Q: What does TM give for BaZn2Si2 (space group I4/mmm)?
A: The volume of the unit cell is 196.1 Å³, the number of atoms in the cell is 10 and the volume per atom is 19.61 Å³.

Task: estimate the DFT (r2SCAN) result for Nb2AuC (space group No. 63).
Answer: volume of the unit cell (16 atoms) 239.7 Å³ and volume per atom 14.98 Å³

Task: estimate the DFT (PBE) result for GeS2O6 (space group P21/c).
Answer: volume of the unit cell (Z = 2) 246.8 Å³

Task: estimate the SevenNet-l3i5 (machine-learned potential) result for ScRhGe (space group No. 189).
Answer: volume of the unit cell (Z = 3) 150.7 Å³ and volume per atom 16.75 Å³